Computed values

Task: estimate the DFT-PBEsol result for Nb3Ga2 in P4/mbm.
Answer: phonon-limited resistivity along the most conductive direction at 300 K 11.39 μΩ cm, ratio of the largest to the smallest principal resistivity 2.07, ρph(77 K) from Ziman's resistivity formula 2.39 μΩ cm, phonon-limited temperature coefficient of resistivity α (300 K) 0.370 % per K, electron momentum relaxation time at 300 K (Drude model) 20.2 fs and ħω_p (PBEsol) 3.73 eV

Q: What does DFT-PBEsol give for monoclinic Th2NiIr in P21/m?
A: The phonon-limited resistivity along the most conductive direction at 300 K is 14.34 μΩ cm, the ratio of the largest to the smallest principal resistivity is 1.43, the ρph(77 K) from Ziman's resistivity formula is 3.57 μΩ cm, the phonon-limited temperature coefficient of resistivity α (300 K) is 0.343 % per K, the electron momentum relaxation time at 300 K (Drude model) is 11.6 fs and the ħω_p (PBEsol) is 5.02 eV.